Crystal  Symmetry  Case  Method  Remark  Result
Ga₄Ca₃O₉  Cmm2, orthorhombic  holes  r²SCAN + SOC  The holes are so heavy that they may hop rather than move in bands, which the calculation assumes  S at carrier concentration 1e+18 cm⁻³ and T = 300 K 656 μV K⁻¹; S at carrier concentration 1e+19 cm⁻³ and T = 300 K 457 μV K⁻¹; S at carrier concentration 1e+20 cm⁻³ and T = 300 K 259 μV K⁻¹; S at carrier concentration 1e+21 cm⁻³ and T = 300 K 60 μV K⁻¹
AuCuSe₄  P2₁/m, monoclinic  electrons  HSE06 + SOC  -  S at carrier concentration 1e+18 cm⁻³ and T = 300 K -384 μV K⁻¹; S at carrier concentration 1e+19 cm⁻³ and T = 300 K -194 μV K⁻¹; S at carrier concentration 1e+20 cm⁻³ and T = 300 K -59 μV K⁻¹
WZr₃N₆  Cmc2₁, orthorhombic  holes  HSE06 + SOC  -  S at carrier concentration 1e+18 cm⁻³ and T = 300 K 656 μV K⁻¹; S at carrier concentration 1e+19 cm⁻³ and T = 300 K 458 μV K⁻¹; S at carrier concentration 1e+20 cm⁻³ and T = 300 K 262 μV K⁻¹; S at carrier concentration 1e+21 cm⁻³ and T = 300 K 85 μV K⁻¹
ordered HgGeAs₁.₅P₀.₅  C2, monoclinic  holes  r²SCAN + SOC  The undoped crystal's own electrons and holes change the coefficient by 10 μV/K or more up to 10¹⁹ per cm³ at 300 K, up to 10¹⁹ at 600 K and up to 10²⁰ at 900 K, and the second set's often at heavier doping and lower temperature too. Those values, of which some even have their sign reversed, hang on the gap, and on giving electrons and holes the same relaxation time. r2SCAN usually makes a gap too narrow. HSE06 gives these bands a gap of 0.04 eV  S at carrier concentration 1e+18 cm⁻³ and T = 300 K 32 μV K⁻¹; S at carrier concentration 1e+19 cm⁻³ and T = 300 K 169 μV K⁻¹; S at carrier concentration 1e+20 cm⁻³ and T = 300 K 82 μV K⁻¹; S at carrier concentration 1e+21 cm⁻³ and T = 300 K 37 μV K⁻¹
CaSr₅Se₆  C2/m, monoclinic  electrons  HSE06 + SOC  -  S at carrier concentration 1e+18 cm⁻³ and T = 300 K -485 μV K⁻¹; S at carrier concentration 1e+19 cm⁻³ and T = 300 K -290 μV K⁻¹; S at carrier concentration 1e+20 cm⁻³ and T = 300 K -118 μV K⁻¹; S at carrier concentration 1e+21 cm⁻³ and T = 300 K -27 μV K⁻¹
WO3  P63/mcm  electrons  r²SCAN + SOC  -  S at carrier concentration 1e+18 cm⁻³ and T = 300 K -393 μV K⁻¹; S at carrier concentration 1e+19 cm⁻³ and T = 300 K -207 μV K⁻¹; S at carrier concentration 1e+20 cm⁻³ and T = 300 K -94 μV K⁻¹; S at carrier concentration 1e+21 cm⁻³ and T = 300 K -32 μV K⁻¹
Bi₂BaF₈  C2/m, monoclinic  electrons  r²SCAN + SOC  -  S at carrier concentration 1e+18 cm⁻³ and T = 300 K -711 μV K⁻¹; S at carrier concentration 1e+19 cm⁻³ and T = 300 K -512 μV K⁻¹; S at carrier concentration 1e+20 cm⁻³ and T = 300 K -315 μV K⁻¹; S at carrier concentration 1e+21 cm⁻³ and T = 300 K -126 μV K⁻¹
Ca₃SiO  Imma, orthorhombic  electrons  HSE06 + SOC  -  S at carrier concentration 1e+18 cm⁻³ and T = 300 K -359 μV K⁻¹; S at carrier concentration 1e+19 cm⁻³ and T = 300 K -175 μV K⁻¹; S at carrier concentration 1e+20 cm⁻³ and T = 300 K -56 μV K⁻¹
ThSe3  P21/m  electrons  r²SCAN + SOC  -  S at carrier concentration 1e+18 cm⁻³ and T = 300 K -558 μV K⁻¹; S at carrier concentration 1e+19 cm⁻³ and T = 300 K -363 μV K⁻¹; S at carrier concentration 1e+20 cm⁻³ and T = 300 K -183 μV K⁻¹; S at carrier concentration 1e+21 cm⁻³ and T = 300 K -45 μV K⁻¹
LiSi₂B  P4₂/nmc, tetragonal  holes  HSE06 + SOC  -  S at carrier concentration 1e+18 cm⁻³ and T = 300 K 335 μV K⁻¹; S at carrier concentration 1e+19 cm⁻³ and T = 300 K 152 μV K⁻¹; S at carrier concentration 1e+21 cm⁻³ and T = 300 K 70 μV K⁻¹
Ba₃BN₃  P4/mmm, tetragonal  holes  HSE06 + SOC  -  S at carrier concentration 1e+18 cm⁻³ and T = 300 K 512 μV K⁻¹; S at carrier concentration 1e+19 cm⁻³ and T = 300 K 317 μV K⁻¹; S at carrier concentration 1e+20 cm⁻³ and T = 300 K 151 μV K⁻¹; S at carrier concentration 1e+21 cm⁻³ and T = 300 K 79 μV K⁻¹
AlPO₄  P2₁, monoclinic  holes  HSE06 + SOC  -  S at carrier concentration 1e+18 cm⁻³ and T = 300 K 707 μV K⁻¹; S at carrier concentration 1e+19 cm⁻³ and T = 300 K 508 μV K⁻¹; S at carrier concentration 1e+20 cm⁻³ and T = 300 K 310 μV K⁻¹; S at carrier concentration 1e+21 cm⁻³ and T = 300 K 121 μV K⁻¹
ScP₃O₉  Cc, monoclinic  holes  r²SCAN + SOC  The holes are so heavy that they may hop rather than move in bands, which the calculation assumes  S at carrier concentration 1e+18 cm⁻³ and T = 300 K 724 μV K⁻¹; S at carrier concentration 1e+19 cm⁻³ and T = 300 K 526 μV K⁻¹; S at carrier concentration 1e+20 cm⁻³ and T = 300 K 328 μV K⁻¹; S at carrier concentration 1e+21 cm⁻³ and T = 300 K 133 μV K⁻¹
C₄H₇N₈NaO₃  P1̄, triclinic  holes  r²SCAN + SOC  The holes are so heavy that they may hop rather than move in bands, which the calculation assumes  S at carrier concentration 1e+18 cm⁻³ and T = 300 K 716 μV K⁻¹; S at carrier concentration 1e+19 cm⁻³ and T = 300 K 517 μV K⁻¹; S at carrier concentration 1e+20 cm⁻³ and T = 300 K 319 μV K⁻¹; S at carrier concentration 1e+21 cm⁻³ and T = 300 K 121 μV K⁻¹
SbB2O4F  P32  electrons  r²SCAN + SOC  -  S at carrier concentration 1e+18 cm⁻³ and T = 300 K -668 μV K⁻¹; S at carrier concentration 1e+19 cm⁻³ and T = 300 K -470 μV K⁻¹; S at carrier concentration 1e+20 cm⁻³ and T = 300 K -274 μV K⁻¹; S at carrier concentration 1e+21 cm⁻³ and T = 300 K -99 μV K⁻¹
MgCu₂SiS₄  I4̄2m, tetragonal  holes  r²SCAN + SOC  -  S at carrier concentration 1e+18 cm⁻³ and T = 300 K 585 μV K⁻¹; S at carrier concentration 1e+19 cm⁻³ and T = 300 K 390 μV K⁻¹; S at carrier concentration 1e+20 cm⁻³ and T = 300 K 213 μV K⁻¹; S at carrier concentration 1e+21 cm⁻³ and T = 300 K 104 μV K⁻¹
YRbCs₂F₆  Fm3̄m, cubic  electrons  HSE06 + SOC  -  S at carrier concentration 1e+18 cm⁻³ and T = 300 K -399 μV K⁻¹; S at carrier concentration 1e+19 cm⁻³ and T = 300 K -208 μV K⁻¹; S at carrier concentration 1e+20 cm⁻³ and T = 300 K -66 μV K⁻¹
ScY₃S₆  P2₁/m, monoclinic  holes  r²SCAN + SOC  -  S at carrier concentration 1e+18 cm⁻³ and T = 300 K 496 μV K⁻¹; S at carrier concentration 1e+19 cm⁻³ and T = 300 K 299 μV K⁻¹; S at carrier concentration 1e+20 cm⁻³ and T = 300 K 120 μV K⁻¹
PdCoP  P4/nmm, tetragonal  holes  r²SCAN + SOC  The undoped crystal's own electrons and holes change the coefficient by 10 μV/K or more up to 10²¹ per cm³ at 300 K, up to 10²¹ at 600 K and up to 10²¹ at 900 K, and the second set's often at heavier doping and lower temperature too. Those values, of which some even have their sign reversed, hang on the overlap, and on giving electrons and holes the same relaxation time. r2SCAN can close a real gap. HSE06 gives these bands no gap  S at carrier concentration 1e+18 cm⁻³ and T = 300 K -29 μV K⁻¹; S at carrier concentration 1e+19 cm⁻³ and T = 300 K -29 μV K⁻¹; S at carrier concentration 1e+20 cm⁻³ and T = 300 K -29 μV K⁻¹; S at carrier concentration 1e+21 cm⁻³ and T = 300 K -12 μV K⁻¹
InYBa₂Se₅  Cmc2₁, orthorhombic  electrons  r²SCAN + SOC  -  S at carrier concentration 1e+18 cm⁻³ and T = 300 K -331 μV K⁻¹; S at carrier concentration 1e+19 cm⁻³ and T = 300 K -152 μV K⁻¹; S at carrier concentration 1e+20 cm⁻³ and T = 300 K -53 μV K⁻¹
Cs₃BAs₂  C2/c, monoclinic  electrons  HSE06 + SOC  -  S at carrier concentration 1e+18 cm⁻³ and T = 300 K -507 μV K⁻¹; S at carrier concentration 1e+19 cm⁻³ and T = 300 K -314 μV K⁻¹; S at carrier concentration 1e+20 cm⁻³ and T = 300 K -145 μV K⁻¹; S at carrier concentration 1e+21 cm⁻³ and T = 300 K -41 μV K⁻¹
Ta₂MgO₆  Pbcn, orthorhombic  holes  HSE06 + SOC  The holes are so heavy that they may hop rather than move in bands, which the calculation assumes  S at carrier concentration 1e+18 cm⁻³ and T = 300 K 744 μV K⁻¹; S at carrier concentration 1e+19 cm⁻³ and T = 300 K 546 μV K⁻¹; S at carrier concentration 1e+20 cm⁻³ and T = 300 K 352 μV K⁻¹; S at carrier concentration 1e+21 cm⁻³ and T = 300 K 181 μV K⁻¹
stillwellite-type BaBAsO₅  -  electrons  r²SCAN + SOC  -  S at carrier concentration 1e+18 cm⁻³ and T = 300 K -414 μV K⁻¹; S at carrier concentration 1e+19 cm⁻³ and T = 300 K -222 μV K⁻¹; S at carrier concentration 1e+20 cm⁻³ and T = 300 K -74 μV K⁻¹